DFT results

Task: estimate the r²SCANh result for rhombohedral Sr6ScAl(BO3)6 (space group R-3).
Answer: cell volume V (hexagonal axes, 96 atoms) 1124 Å³

Task: estimate the HSE result for TiW3 (space group P4/mmm).
Answer: unit cell volume 63.02 Å³, number of atoms in the cell 4 and volume per atom 15.76 Å³

Task: estimate the HSE result for monoclinic Mo5CrN6 (space group C2/m).
Answer: unit cell volume (Z = 2) 233.0 Å³ and volume per atom 9.708 Å³

Task: estimate the GGA-PBEsol result for Ca6Cu6As3PSb2 (space group P-6).
Answer: unit cell volume (Z = 1) 340.6 Å³

Q: What does r²SCAN+rVV10 give for tetragonal LiRaSeF (space group P4/nmm)?
A: The cell volume V is 180.4 Å³ and the number of atoms in the cell is 8.

Task: estimate the DFT-LDA result for tetragonal Al2SnTe (space group I-42d).
Answer: conventional cell volume (16 atoms) 472.3 Å³

Q: What does r²SCAN give for cubic Au2Bi (space group Fd-3m)?
A: The cell volume V is 522.7 Å³ and the number of formula units Z is 8.

Q: What does SCAN give for rhombohedral Nb2Zr2TiN5 (space group R-3m)?
A: The volume of the unit cell (hexagonal axes) is 328.9 Å³ and the number of formula units Z is 3.

Q: What does PBE+U give for Gd5Ni9As4P3 (space group P-6)?
A: The unit cell volume is 335.2 Å³, the number of formula units Z is 1 and the volume per atom is 15.96 Å³.

Q: What does SevenNet-0 (machine-learned potential) give for TaNbP2 (space group Pc)?
A: The unit-cell volume is 128.4 Å³, the number of formula units Z is 2 and the volume per atom is 16.05 Å³.

Task: estimate the vdW-DF3-opt2 result for ThCr2Si2-type LaPd2As2.
Answer: unit-cell volume 194.5 Å³ and number of atoms in the cell 10

Task: estimate the r²SCAN+U result for Ca2CeVO6 (space group P21/c).
Answer: cell volume 255.0 Å³ and number of formula units Z 2